GeSiAsP in P3m1, #156 by r²SCAN+rVV10 → theoretical monolayer band gap 1.34 eV, theoretical lowest single-layer direct bandgap 2.32 eV
AuAsSe in Cm, #8 by hybrid DFT (HSE06) → theoretical monolayer band gap 1.18 eV
KNbOCl4 in C2 by hybrid DFT (HSE06) → theoretical monolayer band gap 3.70 eV
Cu2HfSe3 in P21/m, #11 by r²SCAN+rVV10 → theoretical monolayer band gap 0.59 eV, theoretical monolayer band gap with spin-orbit coupling 0.59 eV
Mg2NiCl6 in C2/m by hybrid DFT (HSE06) → theoretical monolayer band gap 4.48 eV
SrSI in C2/m, #12 by hybrid DFT (HSE06) → theoretical monolayer band gap 3.75 eV
GeVTe3 in P-1 by hybrid DFT (HSE06) → theoretical monolayer band gap 1.16 eV
Cu2Mg3Cl8 in C2/m, #12 by hybrid DFT (HSE06) → theoretical monolayer band gap 4.89 eV
MnH2C6O4S in C2/c by hybrid DFT (HSE06) → theoretical monolayer band gap 3.91 eV
indium tribromide in C2/m, #12 by hybrid DFT (HSE06) → theoretical monolayer band gap 4.22 eV